Calculated properties

Formula & Space group & Functional & Result \\
\hline
SrAg2Al2 & #139 & r2SCAN & silver 4d occupation number per atom 9.8; occupied Ag 4d band center relative to the Fermi level -5.38 eV; aluminum 3p occupation number per atom 2.7; occupied Al 3p band center relative to the Fermi level -2.35 eV \\
Li5URh6 & Cmmm & r2SCAN & uranium 6d occupation number per atom 3.3; occupied U 6d band center relative to the Fermi level -3.55 eV; uranium 5f occupation number per atom 2.9; occupied U 5f band center relative to the Fermi level -2.21 eV; rhodium 4d occupation number per atom 8.4; occupied Rh 4d band center relative to the Fermi level -2.28 eV \\
Al7C3N3 & P63mc & r2SCAN & aluminum 3p occupation number per atom 1.1; occupied Al 3p band center relative to the Fermi level -5.76 eV; carbon 2p occupation number per atom 3.9; occupied C 2p band center relative to the Fermi level -3.64 eV; nitrogen 2p occupation number per atom 4.5; occupied N 2p band center relative to the Fermi level -5.19 eV \\
C9H24CoNP2S & #2 & r²SCAN+rVV10 & carbon 2p occupation number per atom 3.4; occupied C 2p band centre relative to the VBM -5.32 eV; phosphorus 3p occupation number per atom 2.4; occupied P 3p band centre relative to the VBM -4.21 eV; sulfur 3p occupation number per atom 4.3; occupied S 3p band centre relative to the VBM -3.08 eV \\